Calculated properties

F6 K3 Lu1 [C2/m, no. 12] by r2SCAN meta-GGA → ΔE_hull 23 meV atom⁻¹, cohesive energy of the solid 4.77 eV per atom, theoretical density 3.66 g/cc
Cr1 Cu1 Se4 Ti1 [Imma, no. 74] by r2SCAN meta-GGA → density of states at the Fermi energy 0.071 per eV per atom
Cu1 Ga5 Mg4 [I4, no. 79] by r2SCAN meta-GGA → compression modulus 54 GPa
Al1 Ba3 F9 [Pnma, no. 62], substitutional La impurity at the Ba site (La_{Ba}), site 4c at 0.05 0.25 0.1 by r²SCAN with HSE06 band edges (remark: further charges may be stable) → number of unpaired electrons in the +1 charge state 0.00, number of unpaired electrons in the 0 charge state 1
2H-BaNiO3 [P63/mmc], Ba on Ni's site by r²SCAN with HSE06 band edges → emission FWHM at 300 K for hole capture in charge state 0 0.45 eV
ordered GeSe0.875S0.125 [P-1, no. 2], substitutional N impurity at the S site (N_{S}) by HSE06 hybrid DFT (remark: further charges may be stable) → zero-phonon line energy E_ZPL for capture of an electron by the defect with charge 0 1.24 eV, reorganization energy for electron capture by the q = 0 defect 0.31 eV, mean phonon energy ħω for electron capture at q = 0 36 meV, Huang–Rhys factor S (lower bound, electron capture, q = 0) 8.6, configuration-coordinate crossing-point barrier for electron capture by the 0 charge state 0.70 eV, PL band maximum ħω_max for radiative capture of a CBM electron in charge state 0 0.93 eV
Ag1 Cu1 Ge1 Hg1 Te4 [I-4, no. 82], (1 0 1) face, terminated by half a layer of Hg, with Te beneath by r²SCAN+rVV10 → mean surface excess energy per unit area 0.42 J m⁻², directionally averaged mean tensile surface stress f 0.0 N/m
TlAc2US6 [R3] by r²SCAN+rVV10 → maximum sphere-projected spin moment 1.21 μ_B
gold (Au) [Cmcm, no. 63] by a learned potential, harmonic, on a structure that the potential relaxed and DFT didn't → lowest Γ-point optical phonon frequency from a machine-learned potential (negative if imaginary) 13 cm⁻¹, highest zone-centre mode wavenumber from an ML force field neglecting LO/TO splitting 162 cm⁻¹, lowest cell-doubling zone-boundary phonon frequency (MLIP, imaginary modes shown as negative) 8 cm⁻¹, frequency of the most unstable phonon mode with a machine-learned interatomic potential (negative, or 0 if all modes are stable) 0 cm⁻¹, phonon ω_max (MLIP) 162 cm⁻¹, MLIP-predicted mean phonon wavenumber 96 cm⁻¹
Cs2NiP2S6 [P21/c] by r²SCAN+rVV10 → maximum sphere-projected spin moment 1.45 μ_B, energy of the lowest competing magnetic order relative to the lowest altermagnetic order -1.1 meV per magnetic atom
Al2 Ta1 V1 [P4/mmm, no. 123] by r2SCAN meta-GGA → Ta-5d N(EF) per eV per Ta atom 0.44, V-3d N(EF) per eV per V atom 0.70, Al-3p N(EF) per eV per Al atom 0.11
Cs1 K2 P2 [C2/m, no. 12] by r²SCAN+rVV10 → smallest phosphorus–phosphorus separation d_min 2.16 angstrom, smallest potassium–potassium separation d_min 3.27 angstrom, nearest-neighbour bond length d(Cs–K) 3.51 angstrom